According to lab measurements, LiV2O4 (approximate, heavy-fermion low-temperature value) has a Sommerfeld coefficient of 420 mJ/(mol K²).
In the laboratory, SrPt2Sb2 (polycrystal, possible derivative of CaBe2Ge2 type, structure unresolved) shows a Sommerfeld coefficient of 9.2 mJ/(mol K²).
In the laboratory, NbN0.84 (Fm-3m, B1) shows a Sommerfeld coefficient of 3.02 mJ/(mol K²).
In the laboratory, SmFe4P12 (Im-3, filled skutterudite) shows a Sommerfeld coefficient of 371 mJ/(mol K²).
According to lab measurements, Au has a Sommerfeld coefficient of 0.748 mJ/(mol K²).
In the laboratory, Pb1.2Mo6Se8 (Chevrel phase, derived from jump at Tc with strong-coupling correction) shows a Sommerfeld coefficient of 28 mJ/(mol K²).
In the laboratory, ThFe4As12 (Im-3, filled skutterudite, fit below 10 K with Debye and Einstein terms) shows a Sommerfeld coefficient of 45 mJ/(mol K²).
According to lab measurements, CeSn3 (cubic, low-temperature value, in 10 T field along [100]) has a Sommerfeld coefficient of 63.2 mJ/(mol K²).